DFT results

## FeOCl (Imma)
r2SCAN+rVV10 results
volume of the conventional unit cell (12 atoms): 188.6 Å³

## Al2Se3 (aluminum selenide) (C2/m)
PBE+D3 results
volume of the conventional unit cell (20 atoms): 448.7 Å³